{"formula": "NbPd3/AlSb (110)", "xc": "r2SCAN with HSE06 band edges", "remark": "this method failed its lab check", "ΦBn [eV]": 0.92, "ΦBp [eV]": 0.65}
{"formula": "Fm-3m Pb(111) on R3m InSe(0001)", "xc": "r2SCAN+rVV10 with HSE06 band edges", "remark": "this method failed a lab check: a barrier's change between two metals on one substrate", "ΦBn [eV]": -0.306, "ΦBp [eV]": 1.43}
{"formula": "ScCu2Ga on InP(001)", "xc": "r2SCAN with HSE06 band edges", "remark": "this method failed its lab check", "ΦBn [eV]": 0.08, "ΦBp [eV]": 1.26}
{"formula": "MgRh/Ge (110)", "xc": "r2SCAN with HSE06 band edges", "remark": "this method failed its lab check", "ΦBn [eV]": 0.63, "ΦBp [eV]": 0.02}
{"formula": "BaSe (100) (Fm-3m) contacted by V3B2 (100) (P4/mbm)", "xc": "r2SCAN+rVV10 with HSE06 band edges", "remark": "this method failed a lab check: a barrier's change between two metals on one substrate", "ΦBn [eV]": 0.25, "ΦBp [eV]": 2.42}
{"formula": "AlP (110) (F-43m) contacted by MnGa (110) (P4/mmm), fit 2", "xc": "r2SCAN+rVV10 with HSE06 band edges", "remark": "this method failed a lab check: a barrier's change between two metals on one substrate", "ΦBn [eV]": 0.668, "ΦBp [eV]": 1.60}
{"formula": "SiGe (110) (F-43m) contacted by Nb4AlC3 (0001) (P63/mmc)", "xc": "r2SCAN+rVV10 with HSE06 band edges", "remark": "this method failed a lab check: a barrier's change between two metals on one substrate", "ΦBn [eV]": 0.524, "ΦBp [eV]": 0.484}
{"formula": "Y3TaO7 (010) (C2221) contacted by NbTe2 (10-1) (C2/m), fit 2", "xc": "r2SCAN+rVV10 with HSE06 band edges", "remark": "this method failed a lab check: a barrier's change between two metals on one substrate", "ΦBn [eV]": 2.14, "ΦBp [eV]": 2.93}
{"formula": "XeIF7 (001) (I4/m) contacted by LuS (100) (Fm-3m)", "xc": "r2SCAN+rVV10 with HSE06 band edges", "remark": "this method failed a lab check: a barrier's change between two metals on one substrate", "ΦBn [eV]": 1.31, "ΦBp [eV]": 3.38}
{"formula": "Pd(111) on LaAlO3(11−20) (rhombohedral perovskite structure)", "xc": "r2SCAN+rVV10 with HSE06 band edges", "ΦBn [eV]": 2.26}
{"formula": "In-doped MoSi2(110)/Si(001) interface (In on Si site)", "case": "1.12 x 10^14 cm^-2", "xc": "r2SCAN meta-GGA", "remark": "an idealized interface; this method failed its lab check", "electron SBH [eV]": 0.60, "barrier height for hole injection from the contact [eV]": 0.18}
{"formula": "a-CaGeO3/4H-SiC insulator-semiconductor interface", "xc": "r2SCAN with hybrid band edges", "remark": "a learned potential made the glass; this method failed a lab check: barrier for electrons", "conduction band offset (CaGeO3 minus 4H-SiC) [eV]": 0.291}
{"formula": "ZnGeAs2 (110) (I-42d) contacted by Mo2GaC (0001) (P63/mmc)", "xc": "r2SCAN+rVV10 with HSE06 band edges", "remark": "this method failed a lab check: a barrier's change between two metals on one substrate", "ΦBn [eV]": 0.407, "ΦBp [eV]": 0.614}
{"formula": "P4/mmm Ba2Nb5O9(001) on P-4m2 AlInAs2(001) [zincblende (100)]", "xc": "r2SCAN+rVV10 with HSE06 band edges", "remark": "this method failed a lab check: a barrier's change between two metals on one substrate", "ΦBn [eV]": 0.17, "ΦBp [eV]": 1.23}
{"formula": "Tl/ZnS (110)", "xc": "r2SCAN with HSE06 band edges", "remark": "this method failed a lab check: a barrier's change between two contacts on one III–V crystal; this method failed a lab check: a barrier's change between two nitrides or other such compounds on Si or Ge", "ΦBn [eV]": 1.74, "ΦBp [eV]": 1.62}
{"formula": "a-AlBN2/GaN insulator-semiconductor interface", "xc": "r2SCAN with hybrid band edges", "remark": "a learned potential made the glass; this method failed a lab check: barrier for electrons", "conduction band offset (AlBN2 minus GaN) [eV]": 1.97}
{"formula": "YAlO3 (001) (Pnma) contacted by HfMo2 (110) (Fd-3m)", "xc": "r2SCAN+rVV10 with HSE06 band edges", "remark": "this method failed a lab check: a barrier's change between two metals on one substrate", "ΦBn [eV]": 3.15, "ΦBp [eV]": 4.20}
{"formula": "CaSO4 (001) (Cmcm) contacted by NbB2 (0001) (P6/mmm)", "xc": "r2SCAN+rVV10 with HSE06 band edges", "remark": "this method failed a lab check: a barrier's change between two metals on one substrate", "ΦBn [eV]": 3.10, "ΦBp [eV]": 5.12}
{"formula": "YNiBi (100) (F-43m) contacted by ScAl3 (100) (Pm-3m)", "xc": "r2SCAN+rVV10 with HSE06 band edges", "remark": "this method failed a lab check: a barrier's change between two metals on one substrate", "ΦBn [eV]": 0.21, "ΦBp [eV]": 0.01}
{"formula": "NbGa3 on GaN(000-1)", "xc": "r2SCAN with HSE06 band edges", "remark": "this method failed its lab check", "ΦBn [eV]": 0.15, "ΦBp [eV]": 3.00}
{"formula": "Bi (0001)/ZnO (11−20) (wurtzite type)", "xc": "r2SCAN+rVV10 with HSE06 band edges", "ΦBn [eV]": 0.20}
{"formula": "monolayer ZrNCl on NbSe2", "xc": "r2SCAN+rVV10 with HSE06 band edges", "remark": "this method failed a lab check: a barrier's change between two contacts, against spectra", "ΦBn [eV]": 1.12, "ΦBp [eV]": 1.76}
{"formula": "MgSc2S4 (110) (Fd-3m) contacted by ThN (100) (Fm-3m)", "xc": "r2SCAN+rVV10 with HSE06 band edges", "remark": "this method failed a lab check: a barrier's change between two metals on one substrate", "ΦBn [eV]": 0.03, "ΦBp [eV]": 2.58}
{"formula": "RbLaSe2 (10-11) (R-3m) contacted by Ti9Se2 (010) (Pbam)", "xc": "r2SCAN+rVV10 with HSE06 band edges", "remark": "this method failed a lab check: a barrier's change between two metals on one substrate", "ΦBn [eV]": 0.255, "ΦBp [eV]": 2.62}
{"formula": "Lu5Si3/Si (111), with Be segregated at the interface", "xc": "r2SCAN with HSE06 band edges", "remark": "this method failed its lab check", "ΦBn [eV]": 0.25, "ΦBp [eV]": 0.87}
{"formula": "NbIr/β-Ga2O3 (010)", "xc": "r2SCAN with HSE06 band edges", "remark": "this method failed its lab check", "ΦBn [eV]": 0.31, "ΦBp [eV]": 3.87}
{"formula": "Fm-3m Al(111) on P63/m Si3N4(0001)", "xc": "r2SCAN+rVV10 with HSE06 band edges", "remark": "this method failed a lab check: a barrier's change between two metals on one substrate", "ΦBn [eV]": 3.79, "ΦBp [eV]": 2.00}
{"formula": "WSe2 (0001) (P63/mmc) contacted by Sc2C (0001) (P-3m1)", "xc": "r2SCAN+rVV10 with HSE06 band edges", "remark": "this method failed a lab check: a barrier's change between two metals on one substrate", "ΦBn [eV]": 0.48, "ΦBp [eV]": 0.94}
{"formula": "a-Al0.8Nd0.2O1.5/GaN insulator-semiconductor interface", "xc": "r2SCAN with hybrid band edges", "remark": "a learned potential made the glass; this method failed a lab check: barrier for electrons; 4f levels left out", "conduction band offset (Al0.8Nd0.2O1.5 minus GaN) [eV]": 2.127}
{"formula": "C-doped type-B NiSi2/Si(111) interface (C on Si site)", "case": "1.95 x 10^14 cm^-2", "xc": "HSE06 hybrid DFT", "remark": "another sort of site lies lower; a lone dopant may differ; an idealized interface; the same calculation in r2SCAN failed its lab check", "electron SBH [eV]": 0.87, "barrier height for hole injection from the contact [eV]": 0.28}
{"formula": "Sc2Pt/SiGe (001)", "xc": "r2SCAN with HSE06 band edges", "remark": "this method failed its lab check", "ΦBn [eV]": 0.28, "ΦBp [eV]": 0.75}
{"formula": "Tm/AlGaSb2 (110)", "xc": "r2SCAN with HSE06 band edges", "remark": "this method failed a lab check: a barrier's change between two contacts on one III–V crystal; this method failed a lab check: a barrier's change between two nitrides or other such compounds on Si or Ge; 4f levels left out", "ΦBn [eV]": 0.19, "ΦBp [eV]": 0.66}